{"formula": "tetragonal FeTe", "xc": "vdW-DF-cx", "unit cell volume (Z = 2) [Å³]": 82.16, "volume per atom [Å³]": 20.54}
{"formula": "PbRuYSi", "sg": "P2₁/m", "xc": "PBEsol", "conventional cell volume [Å³]": 164.0, "number of atoms in the cell": 8, "volume per atom [Å³]": 20.50}